{"compound": "triclinic vanadium selenide V2Se3", "space_group": "P-1", "method": "r2SCAN", "elastic constant C11 [GPa]": 111, "elastic constant C12 [GPa]": 39.5, "elastic constant C13 [GPa]": 36.0, "elastic constant C22 [GPa]": 134, "elastic constant C23 [GPa]": 37.5, "elastic constant C33 [GPa]": 128}
{"compound": "monoclinic Rb2SiOSe2", "space_group": "C2/m", "method": "r2SCAN+rVV10", "remark": "elastically unstable", "elastic constant C46 [GPa]": -3.6}
{"compound": "orthorhombic Fe-Co-Al compound Fe2CoAl", "space_group": "Pmmm", "method": "r2SCAN", "elastic constant C44 [GPa]": 19.3, "elastic constant C55 [GPa]": 131, "elastic constant C66 [GPa]": 158}
{"compound": "orthorhombic Ca-Ir-Al compound Ca2Ir3Al9", "space_group": "Cmcm", "method": "r2SCAN", "elastic constant C44 [GPa]": 73.8, "elastic constant C55 [GPa]": 70.3, "elastic constant C66 [GPa]": 72.2}
{"compound": "tetragonal lanthanum yttrium tin nitride La2YSnN", "space_group": "P4/mmm", "method": "r2SCAN+rVV10", "elastic constant C11 [GPa]": 152, "elastic constant C12 [GPa]": 31.7, "elastic constant C13 [GPa]": 54.4, "elastic constant C33 [GPa]": 154, "elastic constant C44 [GPa]": 54.6, "elastic constant C66 [GPa]": 28.0}
{"compound": "orthorhombic Pr-Pd-Sn compound PrPdSn", "space_group": "Pnma", "method": "r2SCAN", "elastic constant C11 [GPa]": 129, "elastic constant C12 [GPa]": 50.6, "elastic constant C13 [GPa]": 62.8, "elastic constant C22 [GPa]": 143, "elastic constant C23 [GPa]": 83.4, "elastic constant C33 [GPa]": 129}
{"compound": "orthorhombic Ho-Co-Al compound Ho6Co2Al", "space_group": "Immm", "method": "r2SCAN", "elastic constant C44 [GPa]": 32.0, "elastic constant C55 [GPa]": 27.6, "elastic constant C66 [GPa]": 31.9}
{"compound": "orthorhombic potassium iron bromide KFeBr3", "space_group": "Pnma", "method": "r2SCAN+U+rVV10", "elastic constant C44 [GPa]": 15.8, "elastic constant C55 [GPa]": 12.6, "elastic constant C66 [GPa]": 19.8}
{"compound": "monoclinic strontium nickel ruthenium oxide SrNiRu2O8", "space_group": "C2/m", "method": "r2SCAN+U", "elastic constant C46 [GPa]": -8.1}
{"compound": "orthorhombic Y-Pd-Au compound YPd4Au3", "space_group": "Pmma", "method": "r2SCAN", "elastic constant C11 [GPa]": 238, "elastic constant C12 [GPa]": 115, "elastic constant C13 [GPa]": 112, "elastic constant C22 [GPa]": 176, "elastic constant C23 [GPa]": 128, "elastic constant C33 [GPa]": 193}
{"compound": "triclinic C22H28K2O14", "space_group": "P-1", "method": "r2SCAN+rVV10", "elastic constant C45 [GPa]": -2.9, "elastic constant C46 [GPa]": 3.7, "elastic constant C56 [GPa]": -0.8}
{"compound": "orthorhombic lanthanum rhodium germanide La5RhGe2", "space_group": "Pbam", "method": "r2SCAN", "elastic constant C11 [GPa]": 70.6, "elastic constant C12 [GPa]": 29.6, "elastic constant C13 [GPa]": 48.6, "elastic constant C22 [GPa]": 70.3, "elastic constant C23 [GPa]": 52.6, "elastic constant C33 [GPa]": 99.6}
{"compound": "triclinic Li2Mg[B6O7(OH)6]2·2H2O", "space_group": "P-1", "method": "r2SCAN+rVV10", "elastic constant C44 [GPa]": 20.5, "elastic constant C55 [GPa]": 29.0, "elastic constant C66 [GPa]": 27.6, "elastic constant C14 [GPa]": 0.3, "elastic constant C15 [GPa]": 16.8, "elastic constant C16 [GPa]": -10.9}
{"compound": "Cu(HSeO3)2·2H2O", "space_group": "P21/c", "method": "r2SCAN+rVV10", "elastic constant C46 [GPa]": 2.8}
{"compound": "Co3Ni4Rh", "space_group": "C2/m", "method": "r2SCAN", "elastic constant C46 [GPa]": -2.9}
{"compound": "orthorhombic zirconium palladium phosphide Zr5Pd9P7", "space_group": "Amm2", "method": "r2SCAN", "elastic constant C11 [GPa]": 217, "elastic constant C12 [GPa]": 133, "elastic constant C13 [GPa]": 133, "elastic constant C22 [GPa]": 218, "elastic constant C23 [GPa]": 116, "elastic constant C33 [GPa]": 216}
{"compound": "orthorhombic magnesium nickel palladium arsenide Mg2NiPdAs2", "space_group": "Ibam", "method": "r2SCAN", "elastic constant C11 [GPa]": 125, "elastic constant C12 [GPa]": 78.4, "elastic constant C13 [GPa]": 66.2, "elastic constant C22 [GPa]": 170, "elastic constant C23 [GPa]": 71.2, "elastic constant C33 [GPa]": 133}
{"compound": "orthorhombic calcium tantalum oxynitride", "space_group": "Pmc2_1", "method": "r2SCAN", "elastic constant C44 [GPa]": 82.8, "elastic constant C55 [GPa]": 116, "elastic constant C66 [GPa]": 104}
{"compound": "MgCo3O6", "space_group": "C2", "method": "r2SCAN+U", "elastic constant C44 [GPa]": 50.5, "elastic constant C55 [GPa]": 51.4, "elastic constant C66 [GPa]": 125, "elastic constant C15 [GPa]": -2.3, "elastic constant C25 [GPa]": 8.7, "elastic constant C35 [GPa]": 2.4}
{"compound": "monoclinic strontium calcium antimonide Sr2Ca3Sb4", "space_group": "P2_1/c", "method": "r2SCAN+rVV10", "elastic constant C44 [GPa]": 26.5, "elastic constant C55 [GPa]": 21.4, "elastic constant C66 [GPa]": 24.9, "elastic constant C15 [GPa]": 3.0, "elastic constant C25 [GPa]": -4.5, "elastic constant C35 [GPa]": 2.3}
{"compound": "LiYF4", "space_group": "I41/a", "method": "r2SCAN", "elastic constant C16 [GPa]": 12.9}
{"compound": "tetragonal Ba-Co-Sn compound BaCoSn", "space_group": "P4/nmm", "method": "r2SCAN+rVV10", "elastic constant C11 [GPa]": 92.8, "elastic constant C12 [GPa]": 12.7, "elastic constant C13 [GPa]": 17.9, "elastic constant C33 [GPa]": 55.2, "elastic constant C44 [GPa]": 11.8, "elastic constant C66 [GPa]": 28.3}
{"compound": "orthorhombic sodium copper phosphide Na2CuP", "space_group": "Cmcm", "method": "r2SCAN", "elastic constant C44 [GPa]": 43.2, "elastic constant C55 [GPa]": 15.7, "elastic constant C66 [GPa]": 11.9}
{"compound": "Ba3Ga2N4", "space_group": "Pnna", "method": "r2SCAN", "elastic constant C11 [GPa]": 134, "elastic constant C12 [GPa]": 53.5, "elastic constant C13 [GPa]": 67.3, "elastic constant C22 [GPa]": 169, "elastic constant C23 [GPa]": 29.5, "elastic constant C33 [GPa]": 120}